Y3Si5 on a c-BN(110) substrate
functional: r2SCAN with HSE06 band edges
remark: this method failed its lab check
electron injection barrier: 2.66 eV
hole injection barrier: 3.13 eV

VPd3 on an AlGaN2(000-1) substrate
functional: r2SCAN with HSE06 band edges
remark: this method failed its lab check
electron injection barrier: 2.32 eV
hole injection barrier: 1.87 eV

orthorhombic SrSn(001) on top of monoclinic NdCuS2(001)
functional: r2SCAN+rVV10 with HSE06 band edges
remark: this method failed a lab check: a barrier's change between two metals on one substrate; 4f levels left out
electron injection barrier: 0.484 eV
hole injection barrier: 1.59 eV

cubic AuZn(110) on top of cubic dysprosium oxide (110)
functional: r2SCAN+rVV10 with HSE06 band edges
remark: this method failed a lab check: a barrier's change between two metals on one substrate; 4f levels left out
electron injection barrier: 1.90 eV
hole injection barrier: 3.59 eV

TaPd3 on a gallium nitride (000-1) substrate
functional: r2SCAN with HSE06 band edges
remark: this method failed its lab check
electron injection barrier: 1.05 eV
hole injection barrier: 2.11 eV

tetragonal tungsten disilicide (101) on top of orthorhombic silicon disulfide (110), coincidence cell 3
functional: r2SCAN+rVV10 with HSE06 band edges
remark: this method failed a lab check: a barrier's change between two metals on one substrate
electron injection barrier: 1.80 eV
hole injection barrier: 2.08 eV

hafnium monosilicide on an indium arsenide (110) substrate
functional: r2SCAN with HSE06 band edges
remark: this method failed a lab check: a barrier's change between two contacts on one III–V crystal; this method failed a lab check: a barrier's change between two nitrides or other such compounds on Si or Ge
electron injection barrier: -0.436 eV
hole injection barrier: 0.686 eV

film of Mg0.8Hf0.2O1.2 on silicon
functional: r2SCAN with hybrid band edges
remark: a learned potential made the glass; this method failed its lab check
conduction band offset (Mg0.8Hf0.2O1.2 minus Si): 1.344 eV
valence band offset (barrier for holes from Si into Mg0.8Hf0.2O1.2): 3.477 eV

Pt3Sn on InP(001)
functional: r2SCAN with HSE06 band edges
remark: this method failed its lab check
electron injection barrier: 0.44 eV
hole injection barrier: 0.90 eV

ML molybdenum ditelluride/titanium ditelluride
functional: r2SCAN+rVV10 with HSE06 band edges
remark: this method failed a lab check: a barrier's change between two contacts, against spectra
electron injection barrier: 1.12 eV
hole injection barrier: 0.253 eV

Hf2Ni on a gallium arsenide (001) substrate
functional: r2SCAN with HSE06 band edges
remark: this method failed its lab check
electron injection barrier: 0.36 eV
hole injection barrier: 0.87 eV

Pm-3m TmAu(110) on P-1 HfZrO4(001) [baddeleyite (001)]
functional: r2SCAN+rVV10 with HSE06 band edges
remark: this method failed a lab check: a barrier's change between two metals on one substrate; 4f levels left out
electron injection barrier: 0.86 eV
hole injection barrier: 4.51 eV

orthorhombic copper germanium telluride (010) on top of orthorhombic scandium aluminate (001)
functional: r2SCAN+rVV10 with HSE06 band edges
remark: this method failed a lab check: a barrier's change between two metals on one substrate
electron injection barrier: 3.19 eV
hole injection barrier: 3.35 eV

film of Si0.9Al0.1O1.95 on 4H-SiC
functional: r2SCAN with hybrid band edges
remark: a learned potential made the glass; this method failed a lab check: barrier for electrons
conduction band offset (Si0.9Al0.1O1.95 minus 4H-SiC): 2.82 eV

orthorhombic V3B4(001) on top of rhombohedral Ba3As2O8(0001), coincidence cell 2
functional: r2SCAN+rVV10 with HSE06 band edges
remark: this method failed a lab check: a barrier's change between two metals on one substrate
electron injection barrier: 0.325 eV
hole injection barrier: 5.94 eV

ruthenium on an O-terminated diamond(110) substrate
functional: r2SCAN with HSE06 band edges
remark: this method failed its lab check
electron injection barrier: 3.51 eV
hole injection barrier: 1.78 eV

C49 zirconium disilicide (010) on top of tetragonal BaAu2O4(112)
functional: r2SCAN+rVV10 with HSE06 band edges
remark: this method failed a lab check: a barrier's change between two metals on one substrate
electron injection barrier: 1.08 eV
hole injection barrier: 1.93 eV

Mo_Ti substitutional defect at the interface between TiSi(101) and Si(001), 1.69·10¹⁴ at./cm²
functional: r²SCAN
remark: an idealized interface; this method failed its lab check
n-type Schottky barrier height: 0.37 eV
p-type SBH: 0.41 eV

ML MoSSe (Se side down)/titanium nitride (100)
functional: r2SCAN+rVV10 with HSE06 band edges
remark: this method failed a lab check: a barrier's change between two contacts, against spectra
electron injection barrier: 0.267 eV
hole injection barrier: 1.68 eV

fcc copper(100) on top of cubic dysprosium oxide (110)
functional: r2SCAN+rVV10 with HSE06 band edges
remark: this method failed a lab check: a barrier's change between two metals on one substrate; 4f levels left out
electron injection barrier: 2.04 eV
hole injection barrier: 3.45 eV

palladium(111) bonded to calcium stannate (001)
functional: r2SCAN+rVV10 with HSE06 band edges
electron injection barrier: 1.22 eV

ZrCo2 on a gallium nitride (000-1) substrate
functional: r2SCAN with HSE06 band edges
remark: this method failed its lab check
electron injection barrier: 0.45 eV
hole injection barrier: 2.70 eV

palladium monogermanide on a SiGe(110) substrate
functional: r2SCAN with HSE06 band edges
electron injection barrier: 0.69 eV
hole injection barrier: 0.34 eV

cubic lanthanum dihydride (110) on top of δ-UO3(110)
functional: r2SCAN+rVV10 with HSE06 band edges
remark: this method failed a lab check: a barrier's change between two metals on one substrate
electron injection barrier: 0.329 eV
hole injection barrier: 2.01 eV

Re on ZnSe(110)
functional: r2SCAN with HSE06 band edges
remark: this method failed a lab check: a barrier's change between two contacts on one III–V crystal; this method failed a lab check: a barrier's change between two nitrides or other such compounds on Si or Ge
electron injection barrier: 0.34 eV
hole injection barrier: 1.96 eV

ML WSSe (S side down)/ruthenium aluminide (110)
functional: r2SCAN+rVV10 with HSE06 band edges
remark: this method failed a lab check: a barrier's change between two contacts, against spectra
electron injection barrier: 0.690 eV
hole injection barrier: 1.24 eV

Hf2Pd on a diamond(110) substrate
functional: r2SCAN with HSE06 band edges
remark: this method failed its lab check
electron injection barrier: 4.37 eV
hole injection barrier: 0.93 eV

bismuth(0001) bonded to diamond-structured carbon(111)
functional: r2SCAN+rVV10 with HSE06 band edges
electron injection barrier: 3.66 eV

cubic yttrium dihydride (110) on top of cubic cadmium sulfide (110)
functional: r2SCAN+rVV10 with HSE06 band edges
remark: this method failed a lab check: a barrier's change between two metals on one substrate
electron injection barrier: 0.01 eV
hole injection barrier: 2.10 eV

Hf5Ge3 on a cadmium telluride (001) substrate
functional: r2SCAN with HSE06 band edges
remark: this method failed its lab check
electron injection barrier: 0.48 eV
hole injection barrier: 0.77 eV

PtSn on a SiGe(110) substrate
functional: r2SCAN with HSE06 band edges
remark: this method failed its lab check
electron injection barrier: 0.82 eV
hole injection barrier: 0.21 eV

tetragonal PaAs2(101) on top of monoclinic LSO(11-1)
functional: r2SCAN+rVV10 with HSE06 band edges
remark: this method failed a lab check: a barrier's change between two metals on one substrate
electron injection barrier: 2.83 eV
hole injection barrier: 3.69 eV